First-principles data

Within r²SCAN with HSE06 band edges, Al on Pb's site in Rb2PbO3 (space group Pnma) is found to have a zero phonon line (hole capture at charge -1) of 1.93 eV, a relaxation energy (hole capture at charge -1) of 0.84 eV, a mean phonon energy (hole capture at charge -1) of 29 meV, a lower bound on the Huang Rhys factor (hole capture at charge -1) of 28.7, a classical barrier to nonradiative capture (hole capture at charge -1) of 0.35 eV and an emission peak if radiative (hole capture at charge -1) of 1.09 eV. Within r²SCAN with HSE06 band edges, a V_Sr center in Sr₃Al₃Ge₂SbO₁₄ (space group P321) (remark: further charges may be stable) is found to have a zero phonon line (electron capture at charge -1) of 3.31 eV, a relaxation energy (electron capture at charge -1) of 1.50 eV, a mean phonon energy (electron capture at charge -1) of 64 meV, a lower bound on the Huang Rhys factor (electron capture at charge -1) of 23.4, a classical barrier to nonradiative capture (electron capture at charge -1) of 0.55 eV and an emission peak if radiative (electron capture at charge -1) of 1.81 eV. A Ta_Mo center in molybdenum trioxide (space group P6₃/m) was studied in r²SCAN with HSE06 band edges, where its zero phonon line (electron capture at charge 0) equals 2.37 eV, its relaxation energy (electron capture at charge 0) equals 1.35 eV, its mean phonon energy (electron capture at charge 0) equals 71 meV, its lower bound on the Huang Rhys factor (electron capture at charge 0) equals 19.0, its classical barrier to nonradiative capture (electron capture at charge 0) equals 0.19 eV and its emission peak if radiative (electron capture at charge 0) equals 1.02 eV. Within r²SCAN with HSE06 band edges, a Gd_Sr center in SrHfSi₃O₉ (space group P6̄c2) is found to have a zero phonon line (hole capture at charge 0) of 5.42 eV, a relaxation energy (hole capture at charge 0) of 0.86 eV, a mean phonon energy (hole capture at charge 0) of 74 meV, a lower bound on the Huang Rhys factor (hole capture at charge 0) of 11.7 and an emission peak if radiative (hole capture at charge 0) of 4.56 eV. Within r²SCAN with HSE06 band edges, W on Sb's site in Sr2YSbO6 (space group P21/c) (remark: further charges may be stable) is found to have a zero phonon line (hole capture at charge 0) of 4.20 eV, a relaxation energy (hole capture at charge 0) of 1.01 eV, a mean phonon energy (hole capture at charge 0) of 85 meV, a lower bound on the Huang Rhys factor (hole capture at charge 0) of 11.9, a classical barrier to nonradiative capture (hole capture at charge 0) of 2.52 eV and an emission peak if radiative (hole capture at charge 0) of 3.19 eV. A C_O center in natrotantite (Na₂Ta₄O₁₁) (atomic position 18e: 0.75, 0, 0.25) was studied in r²SCAN with HSE06 band edges, where its zero phonon line (electron capture at charge +3) equals 2.54 eV and its relaxation energy (electron capture at charge +3) equals 1.74 eV. Within r²SCAN with HSE06 band edges, an Oᵢ center in ordered In₁.₅Ga₀.₅O₃ (space group R3̄) is found to have a zero phonon line (electron capture at charge +1) of 1.92 eV, a relaxation energy (electron capture at charge +1) of 1.12 eV, a mean phonon energy (electron capture at charge +1) of 66 meV, a lower bound on the Huang Rhys factor (electron capture at charge +1) of 16.8 and an emission peak if radiative (electron capture at charge +1) of 0.81 eV. Within r²SCAN with HSE06 band edges, a Mg_Al center in aluminum sulfide (space group I4₁/amd) (atomic position 8e: 0, 0.25, 0.2) (remark: further charges may be stable) is found to have a zero phonon line (electron capture at charge 0) of 2.03 eV, a relaxation energy (electron capture at charge 0) of 0.74 eV, a mean phonon energy (electron capture at charge 0) of 40 meV, a lower bound on the Huang Rhys factor (electron capture at charge 0) of 18.4, a classical barrier to nonradiative capture (electron capture at charge 0) of 0.57 eV and an emission peak if radiative (electron capture at charge 0) of 1.29 eV. Within DD-RSH-CAM, a Zr_C center in Si₂(CN₂)N₂ (space group Aea2) is found to have a zero phonon line (electron capture at charge +1) of 4.57 eV, a relaxation energy (electron capture at charge +1) of 1.28 eV, an emission peak if radiative (electron capture at charge +1) of 3.29 eV and an emission width at 300 K (electron capture at charge +1) of 0.76 eV. Within r²SCAN with HSE06 band edges, a Pt_Ga center in zinc-blende gallium arsenide (remark: further charges may be stable) is found to have a zero phonon line (hole capture at charge -1) of 0.73 eV, a relaxation energy (hole capture at charge -1) of 0.15 eV, a mean phonon energy (hole capture at charge -1) of 20 meV, a lower bound on the Huang Rhys factor (hole capture at charge -1) of 7.5, a classical barrier to nonradiative capture (hole capture at charge -1) of 0.56 eV and an emission peak if radiative (hole capture at charge -1) of 0.58 eV. A V_O center in Zr₃O₃N₂ (space group Cmcm) (crystallographic site 8f, atomic coordinates (0, 0.04, 0.12)) was studied in r²SCAN with HSE06 band edges (remark: further charges may be stable), where its zero phonon line (hole capture at charge +1) equals 2.25 eV. Within r²SCAN with HSE06 band edges, O vacancy in CaGe2O5 (space group Pbam) (site 4f at 0 0.5 0.29) (remark: further charges may be stable) is found to have a zero phonon line (hole capture at charge 0) of 3.33 eV, a relaxation energy (hole capture at charge 0) of 1.47 eV, a mean phonon energy (hole capture at charge 0) of 55 meV, a lower bound on the Huang Rhys factor (hole capture at charge 0) of 26.5, a classical barrier to nonradiative capture (hole capture at charge 0) of 0.59 eV and an emission peak if radiative (hole capture at charge 0) of 1.86 eV. An O_F center in ordered Ga₀.₅Al₀.₅F₃ (space group R3̄) was studied in r²SCAN with HSE06 band edges, where its zero phonon line (hole capture at charge -1) equals 4.99 eV, its relaxation energy (hole capture at charge -1) equals 1.73 eV, its mean phonon energy (hole capture at charge -1) equals 66 meV, its lower bound on the Huang Rhys factor (hole capture at charge -1) equals 26.1, its classical barrier to nonradiative capture (hole capture at charge -1) equals 1.53 eV and its emission peak if radiative (hole capture at charge -1) equals 3.25 eV. An Alᵢ center in CaFe2O4-type magnesium aluminate was studied in r²SCAN with HSE06 band edges (remark: further charges may be stable), where its zero phonon line (hole capture at charge +2) equals 4.75 eV, its relaxation energy (hole capture at charge +2) equals 1.95 eV, its mean phonon energy (hole capture at charge +2) equals 71 meV, its lower bound on the Huang Rhys factor (hole capture at charge +2) equals 27.6, its classical barrier to nonradiative capture (hole capture at charge +2) equals 1.01 eV and its emission peak if radiative (hole capture at charge +2) equals 2.80 eV. A V_Bi center in BiCoSe (bismuth cobalt selenide) (space group P2₁3) was studied in r²SCAN with HSE06 band edges, where its zero phonon line (electron capture at charge +3) equals 0.60 eV. Within r²SCAN with HSE06 band edges, a Mo_V center in BaAg₂MgV₂O₈ (space group P3̄) is found to have a zero phonon line (hole capture at charge 0) of 3.43 eV, a relaxation energy (hole capture at charge 0) of 1.13 eV, a mean phonon energy (hole capture at charge 0) of 59 meV, an emission peak if radiative (hole capture at charge 0) of 2.30 eV and an emission width at 300 K (hole capture at charge 0) of 0.67 eV. Zr on In's site in CrVO4-type InPO4 (space group Cmcm) was studied in r²SCAN with HSE06 band edges (remark: further charges may be stable), where its zero phonon line (hole capture at charge 0) equals 3.58 eV, its relaxation energy (hole capture at charge 0) equals 0.96 eV, its mean phonon energy (hole capture at charge 0) equals 92 meV, its lower bound on the Huang Rhys factor (hole capture at charge 0) equals 10.5, its classical barrier to nonradiative capture (hole capture at charge 0) equals 1.79 eV and its emission peak if radiative (hole capture at charge 0) equals 2.62 eV. A V_N center in La₃ONS₂ (space group C2/m) was studied in r²SCAN with HSE06 band edges (remark: further charges may be stable), where its zero phonon line (electron capture at charge +3) equals 1.54 eV, its relaxation energy (electron capture at charge +3) equals 0.60 eV, its mean phonon energy (electron capture at charge +3) equals 28 meV, its lower bound on the Huang Rhys factor (electron capture at charge +3) equals 21.0, its classical barrier to nonradiative capture (electron capture at charge +3) equals 0.38 eV and its emission peak if radiative (electron capture at charge +3) equals 0.94 eV. Within r²SCAN+rVV10 with HSE06 band edges, Zn vacancy in Cd2ZnSe2S (space group Cmc21) (remark: further charges may be stable) is found to have a zero phonon line (electron capture at charge -1) of 1.05 eV, a relaxation energy (electron capture at charge -1) of 0.42 eV, a mean phonon energy (electron capture at charge -1) of 15 meV, a lower bound on the Huang Rhys factor (electron capture at charge -1) of 27.9, a classical barrier to nonradiative capture (electron capture at charge -1) of 0.23 eV and an emission peak if radiative (electron capture at charge -1) of 0.63 eV. Within r²SCAN with HSE06 band edges, a V_In center in Sc₄In₂O₉ (scandium indium oxide) (space group P3̄c1) is found to have a zero phonon line (electron capture at charge -2) of 3.60 eV, a relaxation energy (electron capture at charge -2) of 1.24 eV, a mean phonon energy (electron capture at charge -2) of 62 meV, a lower bound on the Huang Rhys factor (electron capture at charge -2) of 19.9, a classical barrier to nonradiative capture (electron capture at charge -2) of 1.12 eV and an emission peak if radiative (electron capture at charge -2) of 2.36 eV. A V_B center in orthorhombic bismuth triborate (4a (0.0, 0.82, 0.08)) was studied in r²SCAN with HSE06 band edges (remark: further charges may be stable), where its zero phonon line (electron capture at charge -1) equals 3.73 eV. A V_In center in ZnIn₂SnP₄ (zinc indium tin phosphide) (space group I4̄2m) was studied in r²SCAN with HSE06 band edges, where its zero phonon line (hole capture at charge -3) equals 1.10 eV, its relaxation energy (hole capture at charge -3) equals 0.13 eV, its mean phonon energy (hole capture at charge -3) equals 20 meV, its lower bound on the Huang Rhys factor (hole capture at charge -3) equals 6.6, its classical barrier to nonradiative capture (hole capture at charge -3) equals 1.76 eV and its emission peak if radiative (hole capture at charge -3) equals 0.97 eV. Within r²SCAN with HSE06 band edges, interstitial N in BeGeN2 (space group Pna21) is found to have a zero phonon line (hole capture at charge -1) of 2.71 eV, a relaxation energy (hole capture at charge -1) of 1.02 eV, an emission peak if radiative (hole capture at charge -1) of 1.69 eV and an emission width at 300 K (hole capture at charge -1) of 0.73 eV. Within r²SCAN with HSE06 band edges, interstitial O in Sr3W2O9 (space group C2/c) is found to have a zero phonon line (hole capture at charge -1) of 2.22 eV and a relaxation energy (hole capture at charge -1) of 1.77 eV. A Ni_Ag center in silver orthoborate (space group R3̄c) was studied in r²SCAN with HSE06 band edges, where its zero phonon line (hole capture at charge 0) equals 1.34 eV, its relaxation energy (hole capture at charge 0) equals 0.33 eV, its mean phonon energy (hole capture at charge 0) equals 56 meV, its classical barrier to nonradiative capture (hole capture at charge 0) equals 0.78 eV, its emission peak if radiative (hole capture at charge 0) equals 1.01 eV and its emission width at 300 K (hole capture at charge 0) equals 0.36 eV. An O_S center in barium trisulfide (space group P4̄2₁m) (atomic position 4e: 0.18, 0.68, 0.48) was studied in r²SCAN+rVV10 with HSE06 band edges (remark: further charges may be stable), where its zero phonon line (electron capture at charge +1) equals 1.91 eV, its relaxation energy (electron capture at charge +1) equals 0.52 eV, its mean phonon energy (electron capture at charge +1) equals 52 meV, its lower bound on the Huang Rhys factor (electron capture at charge +1) equals 9.9, its classical barrier to nonradiative capture (electron capture at charge +1) equals 0.93 eV and its emission peak if radiative (electron capture at charge +1) equals 1.39 eV. A Mg_Na center in sodium zinc phosphate (space group P2₁/c) was studied in r²SCAN with HSE06 band edges (remark: further charges may be stable), where its zero phonon line (hole capture at charge 0) equals 4.94 eV, its relaxation energy (hole capture at charge 0) equals 2.44 eV, its mean phonon energy (hole capture at charge 0) equals 52 meV, its lower bound on the Huang Rhys factor (hole capture at charge 0) equals 47.1, its classical barrier to nonradiative capture (hole capture at charge 0) equals 0.64 eV and its emission peak if radiative (hole capture at charge 0) equals 2.50 eV. Within DD-RSH-CAM, a C_Zr center in ordered Hf₀.₅Zr₀.₅O₂ (space group Cmmm) is found to have a zero phonon line (electron capture at charge +1) of 4.65 eV, a relaxation energy (electron capture at charge +1) of 1.85 eV, an emission peak if radiative (electron capture at charge +1) of 2.80 eV and an emission width at 300 K (electron capture at charge +1) of 0.85 eV. Within r²SCAN with HSE06 band edges, a V_Zn center in ordered Cd₀.₂Zn₀.₈Se (space group I4̄m2) (atomic position 4e: 0, 0, 0.39) (remark: further charges may be stable) is found to have a zero phonon line (electron capture at charge -1) of 1.18 eV, a relaxation energy (electron capture at charge -1) of 0.42 eV, a mean phonon energy (electron capture at charge -1) of 18 meV, a lower bound on the Huang Rhys factor (electron capture at charge -1) of 23.3, a classical barrier to nonradiative capture (electron capture at charge -1) of 0.35 eV and an emission peak if radiative (electron capture at charge -1) of 0.76 eV. Within DFT-HSE06, a N_O center in ferroelectric orthorhombic hafnium oxide (4a (0.13, 0.43, 0.36)) (remark: further charges may be stable) is found to have a zero phonon line (electron capture at charge 0) of 3.79 eV, a relaxation energy (electron capture at charge 0) of 1.27 eV, a mean phonon energy (electron capture at charge 0) of 51 meV, a lower bound on the Huang Rhys factor (electron capture at charge 0) of 24.6, a classical barrier to nonradiative capture (electron capture at charge 0) of 1.26 eV and an emission peak if radiative (electron capture at charge 0) of 2.53 eV. Within r²SCAN with HSE06 band edges, Zn vacancy in Mg2ZnP2 (space group P3m1) (remark: further charges may be stable) is found to have a zero phonon line (electron capture at charge +4) of 1.43 eV, a relaxation energy (electron capture at charge +4) of 0.35 eV, a mean phonon energy (electron capture at charge +4) of 28 meV, a lower bound on the Huang Rhys factor (electron capture at charge +4) of 12.4, a classical barrier to nonradiative capture (electron capture at charge +4) of 0.83 eV and an emission peak if radiative (electron capture at charge +4) of 1.08 eV. A Sb_In center in InGa₂Sb₃ (indium gallium antimonide) (space group Cc) was studied in r²SCAN+rVV10 with HSE06 band edges (remark: further charges may be stable), where its zero phonon line (electron capture at charge +2) equals 0.41 eV, its relaxation energy (electron capture at charge +2) equals 0.13 eV, its mean phonon energy (electron capture at charge +2) equals 17 meV, its lower bound on the Huang Rhys factor (electron capture at charge +2) equals 8.0, its classical barrier to nonradiative capture (electron capture at charge +2) equals 0.14 eV and its emission peak if radiative (electron capture at charge +2) equals 0.28 eV.